RuO2 (Pa-3) by BEEF-vdW => unit cell volume (Z = 4) 117.7 Å³
B20 CoSi (P213) by AM05 => unit-cell volume (8 atoms) 84.23 Å³
S2SnZn (#115) by r2SCAN => unit cell volume 102.5 Å³, number of formula units Z 1, volume per atom 25.61 Å³
manganese(II) sulfate (#63) by PBEsol => unit cell volume (Z = 4) 287.2 Å³, volume per atom 11.97 Å³
PTeTh (#129) by r2SCAN => unit cell volume (Z = 2) 159.9 Å³
LaPt4Si4Y (#99) by PBE => unit cell volume 180.1 Å³, number of atoms in the cell 10
ordered In0.5GaAl0.5Se3 (#15) by PBEsol => volume of the unit cell (40 atoms) 946.4 Å³
9R-barium ruthenate (#166) by PBE+D3 => volume of the unit cell (hexagonal axes, 45 atoms) 618.8 Å³
AlBNi2O5 (#55) by r2SCAN+U => volume of the conventional unit cell (Z = 4) 320.8 Å³
Au3Pd4Ta2 (#12) by r2SCAN => unit cell volume (Z = 2) 287.6 Å³
V2O5·3H2O (#5) by r2SCAN+rVV10 => conventional cell volume (Z = 4) 660.5 Å³, volume per atom 10.32 Å³
Pt3Ta (#59) by r2SCAN => unit cell volume (8 atoms) 125.1 Å³
Mg2NiPd (#225) by LDA => unit cell volume 225.1 Å³, number of atoms in the cell 16
Mo2V (#63) by r2SCAN => unit cell volume (12 atoms) 177.4 Å³
Cs6Au2I2Cl (C2/m) by r2SCAN+rVV10 => unit cell volume 1185 Å³, number of formula units Z 2, volume per atom 53.87 Å³
BiSb5Se9 (P31m) by PET-MAD-S 1.6+D3(BJ) (machine-learned potential) => conventional cell volume (15 atoms) 416.0 Å³